Within r²SCAN, Co2Au3Al3 (P4/mmm) is found to have a volume of the conventional unit cell of 112.6 Å³ and a number of atoms in the cell of 8.